Within r²SCAN+rVV10, Mn2ZnCs2Te4 [No. 134] is found to have a largest atomic moment of 4.29 μB, a magnetisation of 0.00 T and a lead of parallel spins over the best other order of -89 meV per magnetic atom.